DFT results

Calculations on LaYIr2B2N2 [P4mm] with r2SCAN meta-GGA yield an energy above the convex hull of 20 meV atom⁻¹, an atomisation energy per atom of 6.78 eV per atom, a density of states at the Fermi level of 0.21 per eV per atom, a Sommerfeld parameter γ from the bare DOS at EF of 3.92 mJ/(mol K²), a crystallographic density Dx of 10.11 g/cm3 and a formation energy per atom including spin-orbit coupling of -1.244 eV per atom.
With r2SCAN meta-GGA, we obtain for Ti3TaMn4 [Pmmm] an energy above the convex hull of 9 meV atom⁻¹, an atomisation energy per atom of 4.48 eV per atom, a density of states at the Fermi level of 0.65 per eV per atom, a Sommerfeld parameter γ from the bare DOS at EF of 12.32 mJ/(mol K²), a crystallographic density Dx of 8.21 g/cm3 and a formation energy per atom including spin-orbit coupling of -0.121 eV per atom.
With r2SCAN meta-GGA, we obtain for RuLa3Ca2 [Immm, no. 71] an energy above the convex hull of 46 meV atom⁻¹, an atomisation energy per atom of 3.84 eV per atom, a density of states at the Fermi level of 1.18 per eV per atom, a Sommerfeld parameter γ from the bare DOS at EF of 16.74 mJ/(mol K²) and a crystallographic density Dx of 4.34 g/cm3.
With r²SCAN+U, we obtain for MoVCr2O6 [R3, no. 146] a S_vib(50 K) of 4 J/(mol K), a S_vib(100 K) of 24 J/(mol K), a S_vib(200 K) of 88 J/(mol K), a S_vib(298 K) of 153 J/(mol K), a S_vib(600 K) of 300 J/(mol K) and a S_vib(1000 K) of 421 J/(mol K).